DFT results

1. orthorhombic strontium thioaluminate in No. 70, nitrogen on the sulfur site (N_{S}), Wyckoff position 32h (0.01, 0.35, 0.5): r²SCAN with HSE06 band edges (−/0) charge transition level above the VBM 1.46 eV, (−/0) charge transition level below the CBM 3.35 eV
2. tetragonal magnesium zinc telluride MgZnTe₂ in No. 115, hydrogen interstitial (Hᵢ): r²SCAN+rVV10 with HSE06 band edges (−/+) charge transition level above the VBM 1.14 eV, (−/+) charge transition level below the CBM 1.41 eV
3. rhombohedral intermetallic V₃Cr₄ in No. 148, +1% strain along [0001], no Poisson relaxation: DFT-r2SCAN D(E) averaged from about 0.4 eV below to about 0.4 eV above EF 0.886 states/eV per atom, energy difference ΔE with respect to the unstrained lattice 1.084 meV atom⁻¹, longitudinal stress in uniaxial tension (+) or compression (−) 2.858 GPa
4. orthorhombic intermetallic MgNi₂Ir in No. 65: DFT-r2SCAN magnitude of CQ(Ni) 8.70 MHz, frequency of the uppermost Ni NQR line 4.35 MHz
5. triclinic AgBiP₂S₆ in No. 2, phosphorus vacancy defect (Vac_{P}), 2i position, fractional coordinates 0.06, 0.39, 0.93: r²SCAN+rVV10 with HSE06 band edges (remark: further charges may be stable) no-phonon line energy for electron trapping by the defect in charge state 0 1.31 eV, reorganization energy for electron capture by the q = 0 defect 0.63 eV, mean energy of the phonons coupled to electron capture by a center of charge 0 28 meV, lower-bound Huang-Rhys factor for capture of an electron by the defect with charge 0 22.3, classical nonradiative multiphonon (NMP) barrier for electron capture in charge state 0 0.18 eV, Eem (radiative e⁻ capture, initial charge 0) 0.68 eV
6. cubic barium gadolinium iron oxide Ba₂GdFeO₆ in No. 225, 155Gd Mössbauer spectrum: DFT-r2SCAN isomer shift δ at the Gd site referred to a source embedded in SmPd₃ 0.45 mm/s, Gd quadrupole coupling constant 0.21 mm/s, Vzz(Gd) 0.48 ×10²¹ V/m², Gd-site field-gradient asymmetry parameter 0.00
7. tetragonal intermetallic Ba₅Sn₂Bi in No. 140: DFT-r2SCAN n(Bi 6s) per atom summed over filled states 1.9, mean energy of the filled bismuth 6s states measured from the Fermi level -10.47 eV, n(Bi 6p) per atom summed over filled states 4.9, mean energy of the filled bismuth 6p states measured from the Fermi level -1.99 eV
8. hexagonal BaAg₅(101̄0)/monoclinic Al₂O₃(100) stack: r²SCAN+rVV10 closest atomic contact across the interface 2.76 Å, interface dipole Δ -0.25 eV
9. tetragonal Ag₂BeSiSe₄ in No. 82: DFT-r2SCAN volume per atom 22.3 Å³ per atom
10. monoclinic potassium lanthanum titanium sulfide KLaTiS₄ in No. 11: r²SCAN + SOC VB spin splitting 0.00 meV, valence-band linear Rashba/Dresselhaus spin-splitting coefficient 0.00 eV Å, spin splitting ΔCB 0.00 meV, SOC-induced spin-splitting parameter α (conduction band) 0.00 eV Å
11. tetragonal MgHgSi₂P₄ in No. 82: DFT-r2SCAN rms displacement of Mg along one axis at 0 K 6.0 pm, rms displacement of Mg along one axis at 300 K 10.6 pm, rms displacement of Si along one axis at 0 K 4.8 pm, rms displacement of Si along one axis at 300 K 8.1 pm, rms displacement of P along one axis at 0 K 4.9 pm, rms displacement of P along one axis at 300 K 8.6 pm
12. triclinic C₁₀H₁₂As₂O₄ in No. 2: DFT (LDA) (remark: doubtful: it includes the strain energy of another functional's geometry) E_form -0.28 eV atom⁻¹